DFT results

When Rb6BiAs (space group P4/mmm) is calculated with PBE, the cell volume (8 atoms) is 351.9 Å³.